Computed values

Y₃BiO₆(0001) surface in R3̄ / G0W0 from r2SCAN, with the vacuum from r2SCAN (remark: about 0.5 eV more on a face of like energy) / surface quasiparticle ionisation energy (IE) from G_0W_0: 4.79 eV / depth of the G0W0 quasiparticle conduction band edge below the vacuum level: 0.39 eV
WSe₄Cl in P1̄ / r2SCAN+rVV10 / NN Se–Se separation: 2.32 Å / minimum tungsten–selenium bond distance d_min: 2.54 Å / minimum selenium–chlorine bond distance d_min: 2.55 Å
CsTl₂CdF₅ in Immm / r2SCAN shifted to the HSE06 gap / zero-frequency electronic refractive index: 1.75 / high-frequency relative permittivity: 3.08 / RI at 589 nm: 1.79 / long-wavelength refractive-index anisotropy: 0.005 / Δn at 589 nm: 0.001 / Abbe number: 29
Pb₂Sn₂SeTe₃ in R3m, +1% biaxial strain in the (0001) plane, other dimensions held / DFT (PBEsol) / strain energy: 1.990 meV atom⁻¹ / mean biaxial stress (tension positive): 1.013 GPa
Y3Pd2 in R-3 / phonons alone in r2SCAN, at 300 K / electron λ_mfp(300 K): 1.3 nm
LiMgCl₃ in C2/m / r2SCAN meta-GGA / 3p orbital population per Cl atom (occupied states): 5.8 / chlorine 3p band centre (filled states only, valence band top at zero): -1.36 eV
TiGeO₄ in I4̄m2 / r2SCAN meta-GGA / lowest zone-center optical phonon frequency (negative if imaginary): 197.9 cm-1 / lattice thermal conductivity (κxx + κyy + κzz)/3 at 300 K: 22.40 W/(m·K) / lattice thermal conductivity perpendicular to the c axis at 300 K: 24.79 W/(m·K) / c-axis lattice thermal conductivity at 300 K: 17.62 W/(m·K) / average κL at 300 K (isotopically pure): 22.80 W/(m·K)
BaZnTe₂O₇ in Ama2, sulfur-on-oxygen substitution (S_O), site 8c at 0.01 0.14 0.69 / HSE06 hybrid DFT / (+2/0) transition level above the valence band: 1.39 eV / (+2/0) transition level below the conduction band: 2.19 eV
SrLa3Mn3CrO12 in R3, at 300 K / r2SCAN+U / wavenumber below which modes carry 50% of the heat in a polycrystal with 100 nm grains: 91 cm-1 / wavenumber below which modes carry 90% of the heat in a polycrystal with 100 nm grains: 385 cm-1
HfZr2Rh3 in Immm / r2SCAN meta-GGA / stiffness matrix element C11: 245 GPa / stiffness matrix element C12: 160 GPa / stiffness matrix element C13: 114 GPa / stiffness matrix element C22: 262 GPa / stiffness matrix element C23: 148 GPa / stiffness matrix element C33: 263 GPa
Ba₄Se₃S in R3̄m, holes in the valence band / HSE06 with spin–orbit coupling / peak thermoelectric power factor per relaxation time at 300 K: 11 ×10¹⁰ W/(m K² s) / peak thermoelectric power factor per relaxation time at 600 K: 24 ×10¹⁰ W/(m K² s) / peak thermoelectric power factor per relaxation time at 900 K: 37 ×10¹⁰ W/(m K² s)
Ta5VPd2 in P-4m2 / rMS-RPBEl / calculated band gap Eg: 0.00 eV
Mg₂TaN₃ in C2/c / r2SCAN meta-GGA / rms vibrational amplitude of magnesium along a single axis at T = 298 K: 0.071 Å / rms vibrational amplitude of tantalum along a single axis at T = 298 K: 0.055 Å / rms vibrational amplitude of nitrogen along a single axis at T = 298 K: 0.067 Å
TlCaHgBr₅ in C2/c / r2SCAN+rVV10 / formation energy: -1.27 eV atom⁻¹
La₄SnGeTe₂ in P2/m / r2SCAN+rVV10 / Im ε_inter at ħω = 3 eV: 9.0 / Im ε_inter at ħω = 5 eV: 8.4
Cs₄Sn₄BrCl₁₁ in Pm / r2SCAN meta-GGA / highest zone-center phonon frequency of the computed cell: 277.4 cm-1